Calculated properties

DFT (r2SCAN) predicts that Al$_{6}$As$_{2}$PSb$_{3}$ [#8] has a unit cell volume of 614.3 Å³ and a number of atoms in the cell of 24.
MS1 gives CoW$_{3}$ [#223] a conventional cell volume of 116.4 Å³ and a number of atoms in the cell of 8.